First-principles data

According to r²SCAN+rVV10, C6H15N3O9 [P21] has a hull distance of 260 meV/atom, an E_coh of 4.29 eV per atom and a crystallographic density Dx of 1.73 g/cm³.
According to r²SCAN+rVV10, Cu(H2PO2)2 [Pbca] has a hull distance of 176 meV/atom, an E_coh of 3.95 eV per atom and a crystallographic density Dx of 2.84 g/cm³.